Computed values

[DFT (r2SCAN)] MoPtGe in Pnma, orthorhombic: formation energy = -0.17 eV/atom
[DFT-PBEsol] Pt3In in Pm-3m, cubic, in the Ag3In lattice: density of states within about 0.2 eV of the Fermi level = 0.863 states/eV per atom, mean Fermi velocity = 3.519 10⁵ m/s, shear modulus (Hill average) = 43.00 GPa, Young's modulus (Hill average) = 115.2 GPa, elastic constant C11 = 166.0 GPa, elastic constant C12 = 97.12 GPa
[PBE+D3(BJ)] ordered WS0.5Se1.5 in C2/m, monoclinic, freestanding sheet, layer number N = 1: cleavage energy = 0.57 J/m2
[DFT (r2SCAN)] CsKPb2F6 in I-42m, tetragonal: formation energy = -2.68 eV/atom
[DFT-PBE] tetragonal perovskite PbTiO3, +0.8% (001) biaxial strain: theoretical band gap = 1.71 eV
[DFT (r2SCAN)] NiAs2O6 in P-31m: formation energy = -1.31 eV/atom
[DFT-PBEsol] Hf2CO in R-3m, rhombohedral: lowest optical phonon at the zone centre (negative if imaginary) = 136.9 cm⁻¹, resistivity from phonons at 300 K (in the basal plane) = 13.50 μΩ cm, resistivity from phonons at 300 K (along c) = 38.77 μΩ cm, electron-phonon coupling constant λ = 0.522, electrons' mean free path at 300 K = 7.356 nm
[DFT (r2SCAN)] LiBe2(BO3)F2 in P321, trigonal: volume = 10.9 Å³/atom
[DFT-PBE] Pd7Pb in P4/mmm, tetragonal: density = 12.13 g/cm³, cohesive energy = 3.74 eV/atom, states at Fermi level = 1.14 per eV per atom
[PBEsol+D3(BJ)] ordered Ga0.75Al0.25P in I-42m, tetragonal, in the Ga3AlAs4 lattice (remark: doubtful): mean electron effective mass = 0.10 m_e
[DFT (r2SCAN)] Mg3Se8 in R-3: net magnetic moment = 0.00 μB/atom
[r2SCAN+rVV10] Li5Al6H2F2 in R-3m, rhombohedral: volume = 11.8 Å³/atom
[DFT (r2SCAN)] CoPt2S4 in Fd-3m, cubic: density = 8.08 g/cm³, energy above competing phases = 117 meV/atom, cohesive energy = 4.39 eV/atom, states at Fermi level = 0.24 per eV per atom
[DFT (r2SCAN)] Ca4Ag3Ge in Pmn21, orthorhombic: density = 4.40 g/cm³, energy above competing phases = 47 meV/atom, cohesive energy = 3.01 eV/atom, states at Fermi level = 0.45 per eV per atom
[DFT (LDA)] AgPd3 in Pm-3m, cubic: density of states within about 0.4 eV of the Fermi level = 0.895 states/eV per atom
[DFT-PBEsol] Cu, at 4.5 gigapascals: lattice constant a = 3.538 Å, density = 9.533 g/cm³, mean distance to the nearest neighbour = 2.502 Å, shortest distance from Cu to its first shell of neighbours = 2.502 Å, longest distance from Cu to its first shell of neighbours = 2.502 Å, change in volume = -2.538 %; vs measured: Cu (Fm-3m) at ambient pressure: density = 8.933 g/cm³ (polycrystal, drawn wire); Cu (fcc, Fm-3m) at ambient pressure: a = 3.6 Å (293 K)
[r2SCAN+rVV10] BaBeSb2 in P4/nmm, tetragonal: net magnetic moment = 0.00 μB/atom
[DFT (r2SCAN)] ordered Hf0.4Zr0.6O2 in Imm2, orthorhombic: formation energy = -3.71 eV/atom
[DFT-PBEsol] MoPt in Pmma, orthorhombic, (001) surface plane, 9.8 Å thick layer: work function = 5.22 eV
[DFT-PBEsol] GaBNP in P3m1, trigonal, -1.5% (0001) biaxial strain: volume = 11.4 Å³/atom
[DFT (r2SCAN)] LiRe2N4 in Pnnm, orthorhombic: density = 9.72 g/cm³, energy above competing phases = 171 meV/atom, cohesive energy = 5.35 eV/atom, states at Fermi level = 0.26 per eV per atom
[DFT-PBE] NdRh2Si2 in I4/mmm, tetragonal (remark: 4f moments left out): net magnetic moment = 0.00 μB/atom
[hybrid DFT (HSE06)] pseudobrookite-type MgTi2O5: theoretical least direct gap = 4.54 eV; vs measured: band gap = 3.4 eV (pseudobrookite)
[GW (G₀W₀@PBE)] MgLaScO4 in I4mm, tetragonal: theoretical smallest direct gap = 4.589 eV